First-principles data

Al$_{2}$Bi$_{2}$Mn$_{2}$O$_{9}$ (Pbam, no. 55) was studied in PBE+U, where its total spin moment per formula unit equals 0.00 μB.

Within PBEsol, Co$_{4}$Ir$_{4}$W (Cm, no. 8) (remark: another spin order may be lower) is found to have a total spin moment per formula unit of 1.78 μB.

Within HSE06, Co$_{2}$Cu$_{6}$Ni$_{2}$PdPt$_{5}$ (P1, no. 1) (remark: another spin order may be lower) is found to have a total spin moment per formula unit of 7.16 μB.

Within r²SCAN, Mg$_{4}$PdRh (P4/mmm, no. 123) is found to have a total spin moment per formula unit of 0.00 μB.

Zr5N6 (C2/m) was studied in r²SCAN, where its total spin moment per formula unit equals 0.00 μB.

Na2CaFe2O5 (C2) was studied in r2SCAN+U, where its total spin moment per formula unit equals 0.00 μB.

Within r²SCAN, CsIr10Zn4Al4As2 (P4/mmm) is found to have a total spin moment per formula unit of 0.00 μB.

Within r²SCAN, Ba3Nd2Ag2O5Te2 (Cmc21) (remark: 4f moments left out) is found to have a total spin moment per formula unit of 0.00 μB.

CGeHf$_{2}$ MAX phase was studied in r²SCAN, where its total spin moment per formula unit equals 0.00 μB.

Within PBEsol, HgMn$_{4}$S$_{4}$Te (Cm, no. 8) (remark: another spin order may be lower) is found to have a total spin moment per formula unit of 19.47 μB.

Within HSE06+D3, alpha-GeSe (Pnma) is found to have a total spin moment per formula unit of 0.00 μB.

Within r²SCAN, Ni2ZnSi (P4/mmm) is found to have a total spin moment per formula unit of 0.00 μB.

Within r²SCAN, Cl$_{6}$Li$_{2}$Po (P$\bar{3}$1m, no. 162) is found to have a total spin moment per formula unit of 0.00 μB.

B$_{8}$Co$_{6}$Ti$_{7}$ (P6/m, no. 175) was studied in PBE, where its total spin moment per formula unit equals 0.00 μB.

Within r2SCAN+rVV10, BaF$_{6}$Sn (R$\bar{3}$, no. 148) is found to have a total spin moment per formula unit of 0.00 μB.

zinc-blende MnSe was studied in HSE06, where its total spin moment per formula unit equals 0.00 μB.

Rb2GeCl6 (P63mc) was studied in r²SCAN, where its total spin moment per formula unit equals 0.00 μB.

CoLaZn$_{3}$ (Pm$\bar{3}$m, no. 221) was studied in LDA, where its total spin moment per formula unit equals 0.00 μB.

Within r²SCAN, Cr$_{2}$MoPt$_{8}$ (C2/m, no. 12) is found to have a total spin moment per formula unit of 0.00 μB.

Within WC, CoInMn$_{2}$N (P4/mmm, no. 123) (remark: other calculations of this phase find no net moment) is found to have a total spin moment per formula unit of 3.26 μB.

Be$_{6}$Ni$_{2}$Si (I4$_{1}$/amd, no. 141) was studied in r²SCAN, where its total spin moment per formula unit equals 0.00 μB.

Within r²SCAN, B$_{2}$Cr (R$\bar{3}$m, no. 166) is found to have a total spin moment per formula unit of 0.00 μB.

As$_{4}$CdHg (C222$_{1}$, no. 20) was studied in r2SCAN+rVV10, where its total spin moment per formula unit equals 0.00 μB.

BrFeHO (C2/m, no. 12) was studied in r2SCAN+rVV10, where its total spin moment per formula unit equals 0.00 μB.

BiIS (C2/m, no. 12) was studied in r2SCAN+D3, where its total spin moment per formula unit equals 0.00 μB.

S$_{4}$Ta$_{2}$Tl (R$\bar{3}$m, no. 166) was studied in r2SCAN+rVV10, where its total spin moment per formula unit equals 0.00 μB.

Within r²SCAN, Ge$_{24}$Se$_{5}$ (Imm2, no. 44) is found to have a total spin moment per formula unit of 0.00 μB.

Within r²SCAN, CsCo3O6 (C2/m) is found to have a total spin moment per formula unit of 0.00 μB.

FeNiB (Ima2) was studied in LDA, where its total spin moment per formula unit equals 2.28 μB.

K$_{2}$Ni$_{2}$S$_{4}$V (P4$_{2}$/mcm, no. 132) was studied in r²SCAN (remark: the magnetic order is undecided), where its total spin moment per formula unit equals 1.00 μB.

Within r2SCAN+rVV10, MnTe$_{2}$Ti (Pc, no. 7) is found to have a total spin moment per formula unit of 0.00 μB.

Within r²SCAN, CeCu2Pb2 (I4/mmm) (remark: another spin order may be lower) is found to have a total spin moment per formula unit of 1.06 μB.